Calculated properties

In the lab, Co2 O3 (phase not stated) shows a band gap of 1.8 eV (approximate value). When Co2 O3 (R-3) is calculated with HSE, the theoretical minimum vertical gap between the valence and conduction bands is 3.29 eV and the bandgap calculated with spin–orbit coupling (SOC) is 3.08 eV. When tetragonal YSi2(103) on a Ti2InN(0001) substrate is calculated with r2SCAN+rVV10, the ideal work of separation is 3.61 J/m2, the shortest interatomic distance across the interface is 2.44 Å and the Φ(film) − Φ(substrate) is -0.50 eV. We ran HSE on Ag1 O4 Te1 (P2_1/c) and found that its theoretical electronic band gap is 1.6 eV. We ran r2SCAN+rVV10 on Cmcm ScGe2(010) on P42/mnm GeO2(100) and found that its shortest interatomic distance across the interface is 1.99 Å and its dipole-induced potential shift at the interface is -2.76 eV. When the Tb_Sc defect in Rb2 Sc1 Tb1 Te4 (P2/m) (defect formation energy minimized over growth conditions) is calculated with r2SCAN+rVV10 with HSE06 band edges, the ΔEf(q = 0) with the Fermi energy at the VBM is 0.01 eV. We ran HSE on B1 Cr3 O6 (Pnma) and found that its theoretical electronic band gap is 4.2 eV. When HfTiNb4 (P-1) is calculated with r²SCAN, the mean atoms-in-molecules (AIM) basin volume for Hf is 17.6 Å^3, the mean atoms-in-molecules (AIM) basin volume for Ti is 13.1 Å^3 and the mean atoms-in-molecules (AIM) basin volume for Nb is 20.2 Å^3. When Ni2 P2 Sr1 (I4/mmm) is calculated with r²SCAN, the rms vibrational amplitude of strontium along a single axis at T = 0 K is 0.043 Å, the rms vibrational amplitude of nickel along a single axis at T = 0 K is 0.047 Å and the rms vibrational amplitude of phosphorus along a single axis at T = 0 K is 0.051 Å. When Co17 Th2 (R-3m) is calculated with r²SCAN, the ħω_p is 2.96 eV, the root mean square (RMS) electron velocity on the Fermi surface is 2.04 ×10⁵ m/s, the electrical resistivity times electron MFP is 17.7 ×10⁻¹⁶ Ω m², the minimum plasma frequency is 2.96 eV, the maximum plasma frequency is 2.98 eV and the figure of merit ρλ along the optimal transport axis is 16.9 ×10⁻¹⁶ Ω m². We ran r²SCAN on Nb1 Tc2 Ti1 (Fm-3m) and found that its mean energy for a set of vacant lattice sites is 2.83 eV. We ran GGA-PBEsol on La2 Ni1 O6 Zn1 (R-3) (compare: mixture) and found that its V_PBEsol is 11.33 Å^3/atom and its E_form at the PBEsol level is -2.342 eV/atom. We ran r²SCAN on Mn4 N12 O1 P6 (I-43m) (calculated at 300 K) and found that its frequency at which the normalised accumulated lattice thermal conductivity reaches 50% is 66 cm^-1 and its frequency at which the normalised accumulated lattice thermal conductivity reaches 90% is 132 cm^-1. We ran r2SCAN+U on Ba2 Cu1 Ir3 O12 (P-1) and found that its formation energy from the elements is -1.4 eV/atom. We ran r²SCAN on MnCr2S4 (C2/m) and found that its phonon free energy at 50 K is 44 meV per atom, its phonon free energy at 100 K is 42 meV per atom, its phonon free energy at 200 K is 30 meV per atom, its phonon free energy at 298 K is 8 meV per atom, its phonon free energy at 600 K is -99 meV per atom and its phonon free energy at 1000 K is -300 meV per atom. We ran r2SCAN+rVV10 on C13H11NNiO6 (P-1) and found that its N 2p electron count per atom (filled states) is 3.5, its occupied N 2p band centre relative to the VBM is -4.94 eV, its H 1s electron count per atom (filled states) is 0.6, its occupied H 1s band centre relative to the VBM is -6.71 eV, its Ni 3d electron count per atom (filled states) is 8.2 and its occupied Ni 3d band centre relative to the VBM is -1.17 eV. We ran HSE on Ni1 O4 Ti1 Zn1 (P4_122) and found that its theoretical electronic band gap is 3.9 eV. We ran r2SCAN+rVV10 with HSE06 band edges on Ho2O2Se(0001) covered by Nb3Ge(111) (remark: this method failed a lab check: a barrier's change between two metals on one substrate; 4f levels left out) and found that its Ec − EF at the interface is 1.06 eV and its EF − Ev at the interface is 1.90 eV. When La2 Rh1 Sn8 (P4/mmm) is calculated with r²SCAN, the real permittivity ε′ at 633 nm is -12 and the absorptive part ε2 of the complex permittivity for 633 nm light is 27. We ran r²SCAN on As2 Be2 K1 Li1 (P-3m1) and found that its theoretical minimum vertical gap between the valence and conduction bands is 1.97 eV. We ran r²SCAN on Au1 Co1 La6 Rh2 (R3) and found that its elastic constant C15 is 4.9 GPa. When glassy hafnium zirconium yttrium oxide (Zr/(Hf+Zr+Y) = 0.32, Y/(Hf+Zr+Y) = 0.07) is calculated with r2SCAN+rVV10 (remark: a learned potential made the glass), the specific mass is 7.99 g/cm^3. We ran r²SCAN on La2 Rh1 Zn5 (Cmcm) and found that its hyperbolic bandwidth is 0.00 eV and its average interband ε₂ between 800 and 2500 nm is 58. We ran HSE06+SOC on electrons as charge carriers in H4 Mg1 Rb2 (Pnma) and found that its S at carrier concentration 1e+18 cm⁻³ and T = 900 K is -685 uV/K, its S at carrier concentration 1e+19 cm⁻³ and T = 900 K is -486 uV/K, its S at carrier concentration 1e+20 cm⁻³ and T = 900 K is -289 uV/K and its S at carrier concentration 1e+21 cm⁻³ and T = 900 K is -108 uV/K. When Sb vacancy in IrSbTe (P213) is calculated with r2SCAN with HSE06 band edges (remark: further charges may be stable), the zero-phonon energy for electron capture at a centre of charge +1 is 0.65 eV, the lattice reorganization energy λ (e⁻ capture, initial q = +1) is 0.05 eV, the Eem (radiative e⁻ capture, initial charge +1) is 0.60 eV and the emission FWHM at room temperature for electron capture in charge state +1 is 0.12 eV.